Calculated properties

K2Cu3Ge5O14 (P-1)
functional: r2SCAN+U+rVV10
modulus of elasticity in shear: 35 GPa
Young's modulus: 90 GPa

Mg2Co2Ga (P4/mbm)
functional: DFT-r2SCAN
modulus of elasticity in shear: 47.9 GPa
Young's modulus: 123 GPa
Poisson's ratio σ: 0.28
density: 5.19 g/cm3
modulus of hydrostatic compression: 92.0 GPa
A^U: 0.67

brownmillerite Sr2In2O5
functional: DFT-r2SCAN
modulus of elasticity in shear: 46.0 GPa
Young's modulus: 121 GPa
Poisson's ratio σ: 0.32
density: 5.74 g/cm3
modulus of hydrostatic compression: 110 GPa
A^U: 0.07

Mg4Pd5Sb4 (R3m)
functional: DFT-r2SCAN
modulus of elasticity in shear: 34.0 GPa
Young's modulus: 91.2 GPa
Poisson's ratio σ: 0.34
density: 7.25 g/cm3
modulus of hydrostatic compression: 95.8 GPa
A^U: 0.64